* potassium cuprate(III) (space group Cmcm): r2SCAN+rVV10 unit cell volume (16 atoms) 268.2 Å³
* Nb6GaGe (space group Pm-3): DFT (r2SCAN) cell volume (Z = 1) 137.0 Å³
* Mg3ZnO4 (space group P-6m2): rigid-ion Morse (force field) unit cell volume 89.25 Å³, number of formula units Z 1
* VH4O2ICl (space group Cm): DFT (r2SCAN) (remark: not the ground state) volume of the conventional unit cell 274.8 Å³, number of atoms in the cell 18
* TiV2Si6 (space group C222): DFT (PBEsol) unit cell volume (18 atoms) 232.0 Å³, volume per atom 12.89 Å³
* Zr3SnB (space group Cmcm): DFT (r2SCAN) unit-cell volume (Z = 4) 397.6 Å³
* Mg2Co2Sn (space group P4/mbm): DFT (r2SCAN) (remark: doubtful) unit-cell volume (Z = 2) 169.7 Å³
* rock-salt magnesium selenide (space group Fm-3m): DFT (r2SCAN) unit cell volume 163.9 Å³, number of formula units Z 4, volume per atom 20.48 Å³
* Y3AlN (space group Cmcm): DFT (r2SCAN) volume of the unit cell (Z = 4) 442.2 Å³
* Cd2Pb2STe3 (space group P3m1): DFT (PBEsol) unit cell volume (8 atoms) 294.1 Å³
* TeSeO4 (space group Ima2): DFT (r2SCAN) volume of the unit cell (Z = 4) 377.8 Å³
* Be2TiO4 (space group Cmce): DFT (r2SCAN) conventional cell volume (28 atoms) 233.5 Å³, volume per atom 8.340 Å³